Calculated properties

Sr3Ni3Cu (Cmcm) by DFT (r2SCAN) => product of resistivity and electron mean free path along the least favourable axis 29.5 ×10⁻¹⁶ Ω m²